First-principles data

r2SCAN+rVV10 gives C5H11N (space group P21/c) a crystallographic density D_x of 1.12 g/cm3, a ΔE vs. competing phases of 78 meV/atom and a cohesive energy per atom of 4.22 eV per atom.
DFT-r2SCAN predicts that Ba₂CaNbO₅(OH) (space group Cm) has a crystallographic density D_x of 5.34 g/cm3, a ΔE vs. competing phases of 36 meV/atom and a cohesive energy per atom of 5.82 eV per atom.
r2SCAN+rVV10 gives LuCuOSe (space group P4/nmm) a crystallographic density D_x of 8.92 g/cm3, a ΔE vs. competing phases of 31 meV/atom and a cohesive energy per atom of 5.72 eV per atom.
r2SCAN+rVV10 predicts that HgNO₃ (space group C2/m) has a crystallographic density D_x of 5.75 g/cm3 and a cohesive energy per atom of 3.19 eV per atom.
DFT-r2SCAN gives YPb (space group Pnma) a crystallographic density D_x of 8.48 g/cm3, a ΔE vs. competing phases of 46 meV/atom, a cohesive energy per atom of 4.12 eV per atom and a N(E_F) of 0.50 per eV per atom.
r2SCAN+U gives NiMn₂TiO₆ (space group R3) a crystallographic density D_x of 5.12 g/cm3 and a ΔE vs. competing phases of 30 meV/atom.
DFT-PBEsol predicts that LiMgPtGe (space group F-43m) has a crystallographic density D_x of 8.39 g/cm3 and a N(E_F) of 0.30 per eV per atom.
DFT-r2SCAN predicts that InNbO4 (space group P2/c) has a crystallographic density D_x of 6.22 g/cm3, a ΔE vs. competing phases of -54 meV/atom and a cohesive energy per atom of 5.88 eV per atom.
r2SCAN+rVV10 gives Na3YCl6 (space group R-3) a crystallographic density D_x of 2.38 g/cm3, a ΔE vs. competing phases of 9 meV/atom and a cohesive energy per atom of 3.92 eV per atom.
r2SCAN+D3 predicts that beta-BiI has a crystallographic density D_x of 6.82 g/cm3 and a ΔE vs. competing phases of 13 meV/atom.
r2SCAN+rVV10 gives KBe₂CN₃ (space group Cmcm) a crystallographic density D_x of 1.97 g/cm3, a ΔE vs. competing phases of 27 meV/atom and a cohesive energy per atom of 5.23 eV per atom.
r2SCAN+rVV10 gives Ga₂OSe₂ (space group P-3m1) a crystallographic density D_x of 4.68 g/cm3, a ΔE vs. competing phases of 125 meV/atom and a cohesive energy per atom of 3.89 eV per atom.
DFT-r2SCAN predicts that CsRbK4O3 (space group Ama2) has a crystallographic density D_x of 3.44 g/cm3, a ΔE vs. competing phases of 21 meV/atom and a cohesive energy per atom of 2.60 eV per atom.
DFT-r2SCAN predicts that LiMoS₂ (space group P-1) has a crystallographic density D_x of 4.50 g/cm3, a ΔE vs. competing phases of 12 meV/atom and a cohesive energy per atom of 4.42 eV per atom.
DFT-r2SCAN gives CsClO₃ (space group R3m) a crystallographic density D_x of 3.66 g/cm3, a ΔE vs. competing phases of 90 meV/atom and a cohesive energy per atom of 2.93 eV per atom. Experimentally, CsClO3 (R3m) has a density of 3.626 g/cm³ (293 K).
r2SCAN+rVV10 gives RbCoP (space group P4/nmm) a crystallographic density D_x of 3.70 g/cm3, a ΔE vs. competing phases of 10 meV/atom, a cohesive energy per atom of 3.59 eV per atom and a N(E_F) of 0.48 per eV per atom.
DFT-r2SCAN gives Cu₂ZnGa (space group P-3m1) a crystallographic density D_x of 8.05 g/cm3, a ΔE vs. competing phases of 15 meV/atom, a cohesive energy per atom of 3.12 eV per atom and a N(E_F) of 0.21 per eV per atom.
DFT-r2SCAN predicts that Na2UO4 (space group Pbam) has a crystallographic density D_x of 5.97 g/cm3. Experimentally, Na2UO4 (orthorhombic, Fmmm) has a density of 5.51 g/cm³.
DFT-r2SCAN gives TiCu₄Al (space group F-43m) a crystallographic density D_x of 7.02 g/cm3, a ΔE vs. competing phases of 93 meV/atom, a cohesive energy per atom of 4.11 eV per atom and a N(E_F) of 0.72 per eV per atom.
DFT-r2SCAN predicts that beta-HgS (space group F-43m) has a crystallographic density D_x of 7.43 g/cm3, a ΔE vs. competing phases of 32 meV/atom, a cohesive energy per atom of 1.90 eV per atom and a N(E_F) of 0.00 per eV per atom. Experimentally, HgS (F-43m) has a density of 7.7 g/cm³ (black, cubic, 298 K) and a cohesive energy of 95 kcal/mol (four-coordinate structure).
DFT-PBE predicts that Co₂MnSi (space group Pm-3m) has a crystallographic density D_x of 7.43 g/cm3, a ΔE vs. competing phases of 84 meV/atom, a cohesive energy per atom of 4.97 eV per atom and a N(E_F) of 0.28 per eV per atom.
DFT-r2SCAN gives CuMgO2 (space group Cmme) a crystallographic density D_x of 5.28 g/cm3, a ΔE vs. competing phases of 33 meV/atom and a cohesive energy per atom of 4.66 eV per atom.
DFT-r2SCAN predicts that Au₄In₂AlSn₃ (space group P3m1) has a crystallographic density D_x of 10.19 g/cm3, a ΔE vs. competing phases of 34 meV/atom, a cohesive energy per atom of 3.38 eV per atom and a N(E_F) of 0.32 per eV per atom.
r2SCAN+rVV10 predicts that Li₅SbS (space group I4₁md) has a crystallographic density D_x of 2.65 g/cm3, a ΔE vs. competing phases of 94 meV/atom and a cohesive energy per atom of 2.97 eV per atom.
DFT-r2SCAN predicts that Th₃NbSn₄Ge (space group Cmcm) has a crystallographic density D_x of 9.49 g/cm3, a ΔE vs. competing phases of 41 meV/atom, a cohesive energy per atom of 5.16 eV per atom and a N(E_F) of 0.43 per eV per atom.
DFT-r2SCAN predicts that Y2GaGe2 (space group Immm) has a crystallographic density D_x of 6.06 g/cm3, a ΔE vs. competing phases of 36 meV/atom, a cohesive energy per atom of 4.57 eV per atom and a N(E_F) of 0.44 per eV per atom.
r2SCAN+rVV10 gives LiPt₂AlO₆ (space group C2/m) a crystallographic density D_x of 7.82 g/cm3, a ΔE vs. competing phases of 107 meV/atom and a cohesive energy per atom of 4.99 eV per atom.
DFT-r2SCAN predicts that CoRhAs (space group Pnma) has a crystallographic density D_x of 10.13 g/cm3, a ΔE vs. competing phases of 115 meV/atom, a cohesive energy per atom of 4.60 eV per atom and a N(E_F) of 0.52 per eV per atom.
DFT-r2SCAN predicts that NiFeO3 (space group R3) has a crystallographic density D_x of 5.70 g/cm3 and a cohesive energy per atom of 4.89 eV per atom.
DFT-r2SCAN predicts that Li₅Ni₃Cu₁₂ (space group R3m) has a crystallographic density D_x of 7.02 g/cm3, a ΔE vs. competing phases of 36 meV/atom, a cohesive energy per atom of 3.39 eV per atom and a N(E_F) of 0.39 per eV per atom.
r2SCAN+rVV10 predicts that YSc₆NCl₁₂ (space group R-3) has a crystallographic density D_x of 3.11 g/cm3 and a cohesive energy per atom of 4.83 eV per atom.
DFT-r2SCAN predicts that LiHoO2 (space group R-3m) has a crystallographic density D_x of 7.05 g/cm3 and a ΔE vs. competing phases of 96 meV/atom.